Task: estimate the r2SCAN meta-GGA result for orthorhombic BaSc₂S₄ (barium scandium sulfide) (Pnma, no. 62).
Answer: barium phonon band centre 97 cm-1, scandium phonon band centre 203 cm-1 and sulfur phonon band centre 227 cm-1

Task: estimate the r2SCAN meta-GGA result for orthorhombic LiAlB₁₄ (lithium aluminum boride) (Imma, no. 74).
Answer: lithium phonon band centre 195 cm-1, aluminum phonon band centre 319 cm-1 and boron phonon band centre 709 cm-1

Task: estimate the r2SCAN meta-GGA result for Al5O3N3 (Pmm2).
Answer: aluminum phonon band centre 450 cm-1, oxygen phonon band centre 505 cm-1 and nitrogen phonon band centre 632 cm-1

Task: estimate the r2SCAN meta-GGA result for monoclinic SmRbP₄O₁₂ (C2/c, no. 15).
Answer: rubidium phonon band centre 73 cm-1, samarium phonon band centre 139 cm-1, phosphorus phonon band centre 641 cm-1 and oxygen phonon band centre 525 cm-1

Task: estimate the r²SCAN+rVV10 result for monoclinic AuK₂AsS₄ (P2₁/m, no. 11).
Answer: potassium phonon band centre 100 cm-1, gold phonon band centre 72 cm-1, arsenic phonon band centre 226 cm-1 and sulfur phonon band centre 231 cm-1

Task: estimate the r²SCAN+rVV10 result for cubic Cr₄GeTe₈ (F-43m, no. 216).
Answer: chromium phonon band centre 197 cm-1, germanium phonon band centre 158 cm-1 and tellurium phonon band centre 105 cm-1

Task: estimate the r2SCAN meta-GGA result for monoclinic YWN₃ (yttrium tungsten nitride) (Pm, no. 6).
Answer: yttrium phonon band centre 192 cm-1, tungsten phonon band centre 187 cm-1 and nitrogen phonon band centre 533 cm-1

Task: estimate the r²SCAN+rVV10 result for monoclinic C₁₀H₁₈N₂O₆Zn₂ (P2₁/c, no. 14).
Answer: nitrogen phonon band centre 796 cm-1, hydrogen phonon band centre 1707 cm-1, zinc phonon band centre 184 cm-1, carbon phonon band centre 874 cm-1 and oxygen phonon band centre 470 cm-1

Q: What does r2SCAN meta-GGA give for gamma-pearl ash?
A: The potassium phonon band centre is 132 cm-1, the carbon phonon band centre is 990 cm-1 and the oxygen phonon band centre is 454 cm-1.

Task: estimate the r2SCAN meta-GGA result for hexagonal MoO₃ (molybdic oxide) (P6₃/m, no. 176).
Answer: molybdenum phonon band centre 274 cm-1 and oxygen phonon band centre 456 cm-1

Q: What does r2SCAN meta-GGA give for cubic Co-Cr-Ga compound Co₂CrGa (Fm-3m, no. 225)?
A: The cobalt phonon band centre is 208 cm-1, the chromium phonon band centre is 233 cm-1 and the gallium phonon band centre is 198 cm-1.

Task: estimate the r2SCAN meta-GGA result for tetragonal La-Cu-Al compound LaCuAl₃ (I4mm, no. 107).
Answer: lanthanum phonon band centre 112 cm-1, copper phonon band centre 156 cm-1 and aluminum phonon band centre 247 cm-1